DFT results

| Compound | Space group | Method | Result |
|---|---|---|---|
| monoclinic AuBiCeCaO6 | Pm | r2SCAN meta-GGA | cell volume 143.3 Å³; number of atoms in the cell 10; volume per atom 14.33 Å³ |
| tetragonal SnIn2ZnSr | I4mm | r²SCAN+D3(BJ) | volume of the conventional unit cell 260.1 Å³; number of formula units Z 2 |
| cubic PbTe | Pm-3m | BEEF-vdW | volume of the conventional unit cell 66.09 Å³; number of atoms in the cell 2 |
| hexagonal GaBa3N3 | P63/m | DFT (PBEsol) | cell volume (14 atoms) 309.1 Å³; volume per atom 22.08 Å³ |
| tetragonal CaK2H4 | I4/mmm | r2SCAN meta-GGA | unit-cell volume (14 atoms) 273.1 Å³ |
| rhombohedral TbGa3B4O12 | R32 | r2SCAN meta-GGA | conventional cell volume (hexagonal axes) 576.0 Å³; number of formula units Z 3 |
| triclinic VFe3O6 | P-1 | r²SCAN+U | unit cell volume 222.4 Å³; number of atoms in the cell 20 |
| cubic Mg3CaTe4 | P-43m | r2SCAN meta-GGA | unit cell volume (Z = 1) 290.3 Å³ |
| monoclinic AlGa3In2Sb6 | Cm | DFT (PBEsol) | cell volume 734.3 Å³; number of atoms in the cell 24 |
| RbLu2OF5 | Pm | r2SCAN meta-GGA | conventional cell volume (9 atoms) 120.1 Å³ |
| tetragonal Al16CdPb7Te32 | I422 | HSEsol | cell volume 3448 Å³; number of atoms in the cell 112 |
| orthorhombic PbAg2S3 | Cmc21 | MACE-MPA-0 (machine-learned potential) | unit cell volume (Z = 4) 622.5 Å³ |
| tetragonal BiY2O2 | I4/mmm | DFT (PBEsol) | volume of the unit cell 196.4 Å³; number of atoms in the cell 10; volume per atom 19.64 Å³ |
| tetragonal FeGe | I-4m2 | r2SCAN meta-GGA | volume of the unit cell (4 atoms) 60.84 Å³ |
| AgSbS2 | Pnma | SevenNet-0+D3(BJ) (machine-learned potential) | cell volume V 360.7 Å³; number of formula units Z 4 |
| Hf2Li | I4/mmm | RPBE | unit cell volume (6 atoms) 129.2 Å³ |
| rock salt NbN | - | DFT (PBE) | unit cell volume 87.34 Å³; number of formula units Z 4 |
| cubic SF4 | I-43m | r²SCAN+D4 | volume of the conventional unit cell (Z = 8) 606.0 Å³ |
| Ca3Sn | Pm-3m | PBEsol+D3(BJ) | cell volume (4 atoms) 114.3 Å³ |
| MgInFeCl6 | P312 | r2SCAN meta-GGA | unit cell volume (Z = 1) 214.8 Å³; volume per atom 23.87 Å³ |
| tetragonal Co2AcAs2 | I4/mmm | r2SCAN meta-GGA | unit cell volume (10 atoms) 185.5 Å³; volume per atom 18.55 Å³ |
| rhombohedral AlTi2Co | R3m | DFT (PBE) | conventional cell volume (hexagonal axes, Z = 3) 181.0 Å³ |
| orthorhombic In4AuLiBa2 | Amm2 | r2SCAN meta-GGA | unit cell volume 467.8 Å³; number of atoms in the cell 16 |
| Ga2AlBN4 | P-6m2 | r2SCAN meta-GGA | volume of the conventional unit cell (Z = 1) 80.07 Å³; volume per atom 10.01 Å³ |
| tetragonal CuGd2O4 | I4/mmm | DFT-LDA | conventional cell volume 169.3 Å³; number of atoms in the cell 14 |
| tetragonal InCu2Y5 | I4/mcm | r2SCAN meta-GGA | unit cell volume 822.7 Å³; number of atoms in the cell 32 |
| cubic GaSr3O | Pm-3m | r2SCAN meta-GGA | cell volume (5 atoms) 134.1 Å³; volume per atom 26.83 Å³ |
| wurtzite CdS | - | MACE-MPA-0 (machine-learned potential) | unit cell volume (Z = 2) 105.3 Å³; volume per atom 26.32 Å³ |
| Nb2Os | P-3m1 | r2SCAN meta-GGA | cell volume V (3 atoms) 49.25 Å³; volume per atom 16.42 Å³ |
| Ba2Sr3Ta4O15 | P3m1 | SevenNet-l3i5 (machine-learned potential) | cell volume (Z = 1) 341.6 Å³; volume per atom 14.23 Å³ |
| La11AgAl6B60 | Pmm2 | r2SCAN meta-GGA | volume of the unit cell (78 atoms) 877.5 Å³; volume per atom 11.25 Å³ |
| monoclinic SnCdSbP | Cc | r²SCAN+rVV10 | cell volume 470.6 Å³; number of atoms in the cell 16 |